Calculated properties

SnTiO3 [P21/m] was studied in PET-OMAD-S (machine-learned potential), where its lowest optical phonon frequency at Γ (imaginary shown as negative) equals 69.87 cm^-1, its mean linear expansion coefficient α at room temperature equals 6.521 ppm/K, its thermodynamic Grüneisen parameter γ_th at room temperature equals 0.357, its heat capacity C_p at room temperature equals 99.40 J/(mol K) and its entropy at 298.15 K equals 116.00 J/(mol K). Within r²SCAN, Ti2TaBi [P4/mmm] is found to have a lowest optical phonon frequency at Γ (imaginary shown as negative) of 101.5 cm^-1, a mean linear expansion coefficient α at room temperature of 9.866 ppm/K, an α_⊥c(300 K) of 8.670 ppm/K, an α_c at room temperature of 12.26 ppm/K, a thermodynamic Grüneisen parameter γ_th at room temperature of 1.832 and a heat capacity C_p at room temperature of 97.92 J/(mol K). Within r²SCAN, In4PAsN2 [#111] is found to have a lowest optical phonon frequency at Γ (imaginary shown as negative) of 73.30 cm^-1, a mean linear expansion coefficient α at room temperature of 4.881 ppm/K, a thermodynamic Grüneisen parameter γ_th at room temperature of 0.748, a heat capacity C_p at room temperature of 175.52 J/(mol K) and an entropy at 298.15 K of 238.56 J/(mol K). Within r²SCAN, RhAsTe [#198] is found to have a lowest optical phonon frequency at Γ (imaginary shown as negative) of 105.3 cm^-1, a mean linear expansion coefficient α at room temperature of 7.556 ppm/K, a thermodynamic Grüneisen parameter γ_th at room temperature of 1.501, a heat capacity C_p at room temperature of 70.77 J/(mol K) and an entropy at 298.15 K of 92.04 J/(mol K). Within PET-OMAD-S (machine-learned potential), HfNiSi [#62] is found to have a lowest optical phonon frequency at Γ (imaginary shown as negative) of 108.8 cm^-1, a mean linear expansion coefficient α at room temperature of 8.593 ppm/K, a thermodynamic Grüneisen parameter γ_th at room temperature of 1.690, a heat capacity C_p at room temperature of 67.92 J/(mol K) and an entropy at 298.15 K of 83.22 J/(mol K). Within r²SCAN, InAlO3 [R-3] is found to have a lowest optical phonon frequency at Γ (imaginary shown as negative) of 149.1 cm^-1, a mean linear expansion coefficient α at room temperature of 5.753 ppm/K, a thermodynamic Grüneisen parameter γ_th at room temperature of 1.278, a heat capacity C_p at room temperature of 90.50 J/(mol K) and an entropy at 298.15 K of 76.90 J/(mol K). Within PET-OMAD-S (machine-learned potential), CrWN2 [Pmm2] is found to have a lowest optical phonon frequency at Γ (imaginary shown as negative) of 153.8 cm^-1, a mean linear expansion coefficient α at room temperature of 7.262 ppm/K, a thermodynamic Grüneisen parameter γ_th at room temperature of 2.063, a heat capacity C_p at room temperature of 78.88 J/(mol K) and an entropy at 298.15 K of 76.00 J/(mol K). Within r²SCAN, ordered Sn0.5Si0.5S2 [#82] is found to have a lowest optical phonon frequency at Γ (imaginary shown as negative) of 95.74 cm^-1, a mean linear expansion coefficient α at room temperature of 11.88 ppm/K, a thermodynamic Grüneisen parameter γ_th at room temperature of 0.511, a heat capacity C_p at room temperature of 64.53 J/(mol K) and an entropy at 298.15 K of 84.36 J/(mol K). Within r²SCAN, ordered Ga0.5Al0.5As [#25] is found to have a lowest optical phonon frequency at Γ (imaginary shown as negative) of 59.61 cm^-1, a mean linear expansion coefficient α at room temperature of 5.053 ppm/K, a thermodynamic Grüneisen parameter γ_th at room temperature of 0.691, a heat capacity C_p at room temperature of 45.24 J/(mol K) and an entropy at 298.15 K of 59.22 J/(mol K). Within GGA-PBEsol, TiPtAl5 [#123] is found to have a lowest optical phonon frequency at Γ (imaginary shown as negative) of 128.0 cm^-1, a mean linear expansion coefficient α at room temperature of 10.55 ppm/K, a thermodynamic Grüneisen parameter γ_th at room temperature of 1.652, a heat capacity C_p at room temperature of 161.21 J/(mol K) and an entropy at 298.15 K of 187.32 J/(mol K). Within GGA-PBEsol, Ta2Nb [I4/mmm] is found to have a lowest optical phonon frequency at Γ (imaginary shown as negative) of 138.5 cm^-1, a mean linear expansion coefficient α at room temperature of 6.796 ppm/K, a thermodynamic Grüneisen parameter γ_th at room temperature of 1.736, a heat capacity C_p at room temperature of 75.78 J/(mol K) and an entropy at 298.15 K of 117.21 J/(mol K). hcp Ru [P63/mmc] was studied in LDA, where its lowest optical phonon frequency at Γ (imaginary shown as negative) equals 198.8 cm^-1, its mean linear expansion coefficient α at room temperature equals 5.529 ppm/K, its α_⊥c(300 K) equals 4.989 ppm/K, its α_c at room temperature equals 6.610 ppm/K, its thermodynamic Grüneisen parameter γ_th at room temperature equals 2.072 and its heat capacity C_p at room temperature equals 23.71 J/(mol K). Measurements on Ru (P63/mmc) find a linear thermal expansion coefficient of 6.7 10⁻⁶/K (polycrystal, 273 to 373 K), a linear thermal expansion coefficient of 6.7 10⁻⁶/K (hcp, in the basal plane, 300 K), a linear thermal expansion coefficient of 8.8 10⁻⁶/K (hexagonal, along c, 323 K) and a heat capacity of 24.2 J/(mol K) (298 K). Within PET-OMAD-S (machine-learned potential), ordered Ga0.2Al0.8As0.4P0.6 [#119] is found to have a lowest optical phonon frequency at Γ (imaginary shown as negative) of 67.99 cm^-1, a mean linear expansion coefficient α at room temperature of 2.806 ppm/K, a thermodynamic Grüneisen parameter γ_th at room temperature of 0.379, a heat capacity C_p at room temperature of 43.16 J/(mol K) and an entropy at 298.15 K of 52.28 J/(mol K). Within r²SCAN, CaBeSe2 [#8] is found to have a lowest optical phonon frequency at Γ (imaginary shown as negative) of 57.93 cm^-1, a mean linear expansion coefficient α at room temperature of 12.59 ppm/K, a thermodynamic Grüneisen parameter γ_th at room temperature of 1.129, a heat capacity C_p at room temperature of 90.36 J/(mol K) and an entropy at 298.15 K of 126.08 J/(mol K). ordered AlP0.6As0.4 [#119] was studied in GGA-PBEsol, where its lowest optical phonon frequency at Γ (imaginary shown as negative) equals 76.71 cm^-1, its average ε_∞ equals 8.794, its mean linear expansion coefficient α at room temperature equals 2.673 ppm/K, its thermodynamic Grüneisen parameter γ_th at room temperature equals 0.393, its heat capacity C_p at room temperature equals 42.50 J/(mol K) and its entropy at 298.15 K equals 49.12 J/(mol K). Within GGA-PBEsol, TiPd2In [#225] is found to have a lowest optical phonon frequency at Γ (imaginary shown as negative) of 86.76 cm^-1, a mean linear expansion coefficient α at room temperature of 13.61 ppm/K, a thermodynamic Grüneisen parameter γ_th at room temperature of 2.632, a heat capacity C_p at room temperature of 101.40 J/(mol K) and an entropy at 298.15 K of 165.72 J/(mol K). Within GGA-PBEsol, MgCuIn [#216] is found to have a lowest optical phonon frequency at Γ (imaginary shown as negative) of 153.6 cm^-1, a mean linear expansion coefficient α at room temperature of 17.04 ppm/K, a thermodynamic Grüneisen parameter γ_th at room temperature of 1.622, a heat capacity C_p at room temperature of 73.92 J/(mol K) and an entropy at 298.15 K of 109.56 J/(mol K). ScIr2In [#225] was studied in GGA-PBEsol, where its lowest optical phonon frequency at Γ (imaginary shown as negative) equals 136.8 cm^-1, its mean linear expansion coefficient α at room temperature equals 8.361 ppm/K, its thermodynamic Grüneisen parameter γ_th at room temperature equals 2.036, its heat capacity C_p at room temperature equals 96.20 J/(mol K) and its entropy at 298.15 K equals 138.04 J/(mol K). Within r²SCAN, AlBN2 [#26] is found to have a lowest optical phonon frequency at Γ (imaginary shown as negative) of 264.4 cm^-1, a mean linear expansion coefficient α at room temperature of 3.394 ppm/K, a thermodynamic Grüneisen parameter γ_th at room temperature of 1.072, a heat capacity C_p at room temperature of 50.52 J/(mol K) and an entropy at 298.15 K of 29.468 J/(mol K). Within GGA-PBEsol, ordered Mg2Ge0.5Sn0.5 [#166] is found to have a lowest optical phonon frequency at Γ (imaginary shown as negative) of 66.45 cm^-1, a mean linear expansion coefficient α at room temperature of 16.18 ppm/K, an α_⊥c(300 K) of 16.62 ppm/K, an α_c at room temperature of 15.31 ppm/K, a thermodynamic Grüneisen parameter γ_th at room temperature of 1.412 and a heat capacity C_p at room temperature of 71.58 J/(mol K). ZrTaMo2 [#225] was studied in r²SCAN, where its lowest optical phonon frequency at Γ (imaginary shown as negative) equals 172.3 cm^-1, its mean linear expansion coefficient α at room temperature equals 6.949 ppm/K, its thermodynamic Grüneisen parameter γ_th at room temperature equals 1.756, its heat capacity C_p at room temperature equals 99.16 J/(mol K) and its entropy at 298.15 K equals 139.60 J/(mol K). Within GGA-PBEsol, Mg3SSe2 [#71] is found to have a lowest optical phonon frequency at Γ (imaginary shown as negative) of 106.9 cm^-1, a mean linear expansion coefficient α at room temperature of 16.21 ppm/K, a thermodynamic Grüneisen parameter γ_th at room temperature of 1.684, a heat capacity C_p at room temperature of 142.80 J/(mol K) and an entropy at 298.15 K of 184.68 J/(mol K). Within r²SCAN, LaPd2Al3 [#191] is found to have a lowest optical phonon frequency at Γ (imaginary shown as negative) of 113.4 cm^-1, a mean linear expansion coefficient α at room temperature of 12.09 ppm/K, a thermodynamic Grüneisen parameter γ_th at room temperature of 1.942, a heat capacity C_p at room temperature of 144.30 J/(mol K) and an entropy at 298.15 K of 199.80 J/(mol K). Within PET-OMAD-S (machine-learned potential), Ti2MoGa [#225] is found to have a lowest optical phonon frequency at Γ (imaginary shown as negative) of 162.3 cm^-1, a mean linear expansion coefficient α at room temperature of 8.495 ppm/K, a thermodynamic Grüneisen parameter γ_th at room temperature of 1.572, a heat capacity C_p at room temperature of 93.28 J/(mol K) and an entropy at 298.15 K of 116.88 J/(mol K).